First-principles data

Crystal	Symmetry	System	Theory	Result
ZrN(100) grown on Ag2SiO3(001)	-	-	r²SCAN+rVV10	minimum atom–atom distance between film and substrate 2.01 Å; interfacial dipole -2.08 eV
Y3Ru2Ge4	C2/m, no. 12	-	r2SCAN	principal component of the electric field gradient at the ruthenium site 4.62 ×10²¹ V/m²; Ru-site field-gradient asymmetry parameter 0.28; absolute value of eQV_zz/h at the ruthenium nucleus 51.4 MHz; frequency of the uppermost Ru NQR line 15.2 MHz
pyrite-type MgSe2	-	-	r²SCAN with HSE06 band edges	p-type Fermi-level pinning energy relative to the valence band maximum -0.08 eV; EC − EF at the n-type dopability limit 0.83 eV
Ca4P6N12S	I-43m, no. 217	hole carriers	HSE06 + SOC	peak τ-scaled power factor σS²/τ at 300 K 17 ×10¹⁰ W/(m K² s); peak τ-scaled power factor σS²/τ at 600 K 29 ×10¹⁰ W/(m K² s); peak τ-scaled power factor σS²/τ at 900 K 33 ×10¹⁰ W/(m K² s)
CuCrZrSe4	Imma, no. 74	-	r2SCAN	E above hull 9 meV atom⁻¹; cohesive energy 4.33 eV per atom; density 5.66 g/cm³
Al4PAs2Sb	P-4m2, no. 115	-	HSE06	E_form -0.53 eV per atom
ZrTaNb4	C2/m, no. 12	-	r2SCAN	calculated energy band gap 0.00 eV
Ga3N2	Imm2, no. 44	-	r2SCAN	net spin moment 0.00 μB per atom